CoLiMgMn$_{2}$O$_{8}$Zn in No. 36 | r2SCAN+U | Li-induced volumetric strain with respect to the empty framework: 3.3 % | average open-circuit voltage (OCV) for full lithium removal: 4.09 V | mean binding energy E$_{b}$ of the Li atoms: 4.09 eV | decomposition energy after full lithium extraction (negative if stable): 39 meV per atom | maximum strain on full Li extraction: 2.6 %